Calculations on MgAgInTe3 (Cm) with PET-OMat-S (machine-learned potential) yield a volume per atom of 35 Å³/atom.
With r2SCAN+rVV10, we obtain for Cs2SrCl4 (Pbam) an energy separation ΔE to the next valence band of 0.00 eV.
With r2SCAN meta-GGA, we obtain for Ba2SrRu3O9 (R-3m) (P = 1.5 GPa) a volume change of -1.188 %.
Calculations on Ti2ZnC (R-3m) with r2SCAN meta-GGA yield a CIE 1976 lightness of 72, a CIELAB red-green coordinate a* of 6, a CIE b* of -4 and a CIELAB chroma C* of 7.
Calculations on Y3BiO3 (C2/m) with r2SCAN meta-GGA yield a centre of the most intense infrared absorption band of 355 cm-1, an intensity of the strongest IR band of 2281 km/mol, a total integrated IR intensity of 8205 km/mol and a frequency of the highest polar LO mode of 576 cm-1.
With r2SCAN meta-GGA, we obtain for Zn(N3)2 (zinc azide) (C2) an electron effective mass m_n* (density of states) of 2.5 m_e, an effective density of states in the conduction band at 300 K of 1e+20 per cm³, an energy of the next conduction band above the lowest one of 0.20 eV, an effective mass (holes) of 2.1 m_e, a m_h* (DOS) of 2.2 m_e and a valence band effective density of states N_v at 300 K of 8.2e+19 per cm³.
Calculations on the (001) surface of B-Nb2O5 (C2/c) (ending in O over O, from the bulk band edges) with r2SCAN meta-GGA yield a conduction band minimum below the vacuum level of 5.1 eV. When Nb2O5 (phase not stated) is measured, the surface electron affinity is 4.25 eV.
Calculations on O vacancy in Ca2Bi2O5 (P21/c) (site 4e at 0.31 0.68 0.94, in the growth that favours it most) with r2SCAN with HSE06 band edges (remark: further charges may be stable; By its imaginary polar vibration the perfect crystal would distort at 0 K, and these numbers are for the undistorted form) yield a formation energy (charge +2, Fermi level at VBM) of -2.49 eV and a formation energy (charge 0, Fermi level at VBM) of 1.28 eV.
With DFT (PBEsol), we obtain for ordered Cs0.5Rb0.5H (P4/mmm) (biaxially strained by -1.2% in the (110) plane) an energy difference ΔE with respect to the unstrained lattice of 0.857 meV/atom and a ⟨σ_∥⟩ (tension positive) of -0.430 GPa.
Calculations on the H_{i} defect in β-magnesium molybdate with r2SCAN with HSE06 band edges yield a PL band width W(300 K) for hole capture by the 0 state of 0.70 eV.
Calculations on geikielite (magnesium titanate) (R-3) with r2SCAN, harmonic yield a maximum phonon frequency (r2SCAN) of 815 cm-1, a lowest r2SCAN vibrational frequency among modes that double the unit cell (negative for an imaginary mode) of 133 cm-1, an edge wavenumber ratio ν_high/ν_low for the first gap in the r2SCAN lattice vibration spectrum (1 in the absence of a gap) of 1 and a volumetric heat capacity at 298 K in the harmonic approximation (r2SCAN) of 2.942 MJ/(m³·K).
Calculations on ordered SrCaSi0.75Ge0.25 (I4mm) with HSE03 yield a calculated bandgap energy of 0.7 eV.
With PET-OMAD-S (machine-learned potential), we obtain for NbTi3 (I4/mmm) (remark: doubtful: it relaxed to a cell whose proportions differ from the given one's by over 8%; without LO-TO splitting) a maximum zone-center phonon frequency (no LO-TO splitting) of 267 cm-1.
With r2SCAN meta-GGA, we obtain for V6WRh (Cmmm) an imaginary part of the interband dielectric function at 0.5 eV of 94, an imaginary part of the interband dielectric function at 0.75 eV of 71, an imaginary part of the interband dielectric function at 1 eV of 59, an imaginary part of the interband dielectric function at 1.25 eV of 49, an imaginary part of the interband dielectric function at 1.5 eV of 40 and an imaginary part of the interband dielectric function at 2 eV of 28.
With r2SCAN meta-GGA, we obtain for Sr3Au4Al7 (C2/m) an intraband plasma frequency of 3.64 eV, an rms Fermi velocity ⟨v_F²⟩^(1/2) of 5.20 ×10⁵ m/s, a product of resistivity and mean free path of 21.6 ×10⁻¹⁶ Ω m², a minimum unscreened plasma frequency of 2.29 eV, a maximum Drude plasma frequency of 4.87 eV and a ρλ along the most favorable axis of 12.7 ×10⁻¹⁶ Ω m².
With r2SCAN meta-GGA, we obtain for Sr10Ni5O19 (C2/m) a rigidity modulus of 67 GPa and a Young's modulus (Y) of 169 GPa.
With r2SCAN meta-GGA, we obtain for Fe2CoSn (Cmcm) a volume per atom of 14 Å³/atom.
Calculations on Al on Zn's site in BiZn2VO6 (P-1) (site 2i at 0.28 0.91 0.59) with HSE06 hybrid DFT (remark: further charges may be stable) yield an E(+1/0) - E_VBM of 3.01 eV and an E_CBM - E(+1/0) of 1.04 eV.
Calculations on Pb2MnTeO6 (Fm-3m) with r2SCAN meta-GGA yield a mean Mn spin moment together with the spin it induces in its surroundings of 4.93 Bohr magnetons.
With SevenNet-0 (machine-learned potential), we obtain for Ru2Ni4Al3Ge3 (I4/mmm) a maximum phonon frequency at Γ (simulation cell) of 306.7 cm-1.
Calculations on FePdPtAu (P4mm) with r2SCAN meta-GGA yield an imaginary part of the interband dielectric function at 3 eV of 13 and an imaginary part of the interband dielectric function at 5 eV of 5.4.
Calculations on Mo2Se5 (C2/m) with r2SCAN+rVV10 yield a volume per atom of 22 Å³/atom.
Calculations on crystalline Ta3MoC4 in contact with amorphous ZrO2, interfacial oxygen 4.5 nm⁻² with r2SCAN with HSE06 band edges (remark: a learned potential made the glass; doubtful) yield a p-SBH of 2.58 eV.
With r2SCAN meta-GGA, we obtain for ZrNiSi (Pnma) a volume per atom of 15 Å³/atom.